DFT results

* copper indium diselenide (103) (I-42d) grown on copper aluminum ditelluride (103) (I-42d), fit 2: r2SCAN+rVV10 with HSE06 band edges (remark: not checked against measurements) valence offset (film less substrate) -0.21 eV, conduction offset (film less substrate) -1.58 eV
* R-3m CdCl2(0001) on R3m GeTe(11-20): r2SCAN+rVV10 with HSE06 band edges valence offset (film less substrate) -4.13 eV